Formula	Space group	System	Method	Remark	Result
NdAuSb2	P4/nmm	-	PBEsol, harmonic	-	maximum lattice vibrational frequency at the PBEsol level 162 cm-1; most negative phonon frequency (PBEsol, 0 if no imaginary modes) 0 cm-1; softest optical mode frequency at q = 0 in GGA-PBEsol (negative if unstable) 42 cm-1; phonon band centre of the Sb sublattice (DFT-PBEsol) 108 cm-1; Sb RMS thermal displacement per Cartesian direction at 298 K from PBEsol 0.096 Å; Sb RMS thermal displacement per Cartesian direction at 0 K from PBEsol 0.0388 Å
RbNaPtC2	P21/m, monoclinic	-	r2SCAN+rVV10	-	modulus of elasticity in shear 21 GPa; E-modulus 55 GPa
Tl2IBr	Pmma, orthorhombic	-	r2SCAN+rVV10	-	volume per atom 35.6 Å³/atom
Rb2NaAsBr6	Fm-3m, cubic	-	r2SCAN+rVV10	-	volume per atom 32.3 Å³/atom
L12 ScAl3	Pm-3m	+2.4% biaxial strain in the (111) plane	PET-OMat-S (machine-learned potential)	-	volume per atom 17.9 Å³/atom
RbKO	Pnma	-	r2SCAN+rVV10	-	net magnetization 0.00 μ_B/atom
CaCuSb	P63/mmc, hexagonal	-	DFT-PBEsol	-	E_f -0.68 eV atom⁻¹
Zr2Ir2SbAs	P-4m2, tetragonal	-	DFT-HSE06	-	calculated bandgap 1.58 eV
Mn2Al2O7	C2/m	-	r2SCAN+U	the magnetic order is undecided	net magnetization 0.55 μ_B/atom
TaMoSe4	Cm, monoclinic	-	r2SCAN with spin-orbit coupling	-	average band spin splitting at the Fermi energy calculated with r2SCAN 146 meV
GeBiSbTe4	R3m	sheet, 2 layers	DFT (LDA)	-	cleavage energy Ecl 0.46 J m⁻²
LiPb3InSe5	Cm, monoclinic	-	r2SCAN+rVV10	-	E_f -0.76 eV atom⁻¹